Calculated properties

Within PET-MAD-S 1.6 (machine-learned potential), ZrNb3N4 (R-3m, #166) is found to have a conventional cell volume (hexagonal axes, 24 atoms) of 267.1 Å³ and a volume per atom of 11.13 Å³.
Ba3Sn2P4 (P2_1/c, #14) was studied in r2SCAN+rVV10, where its cell volume equals 1110 Å³, its number of atoms in the cell equals 36 and its volume per atom equals 30.83 Å³.
WAg5 (R32, #155) was studied in DFT-HSE06, where its cell volume V (hexagonal axes) equals 306.6 Å³, its number of atoms in the cell equals 18 and its volume per atom equals 17.03 Å³.
Within DFT-r2SCAN, Si3As2P (Amm2, #38) is found to have a unit cell volume (24 atoms) of 602.9 Å³.
Within DFT-PBEsol, Cu3Au-type Pt3Mg is found to have a unit cell volume of 59.77 Å³ and a number of formula units Z of 1.
Within DFT-r2SCAN, ordered Mg0.5Hg0.5S (R-3m, #166) is found to have a unit cell volume (hexagonal axes, 12 atoms) of 289.0 Å³.
Within r2SCAN+rVV10, KZn4As3 (P4/mmm, #123) is found to have a cell volume of 170.3 Å³ and a number of formula units Z of 1.
Within r2SCAN+rVV10, Cs2MgSnCl6 (Fm-3m) is found to have a volume of the unit cell of 1177 Å³, a number of atoms in the cell of 40 and a volume per atom of 29.43 Å³.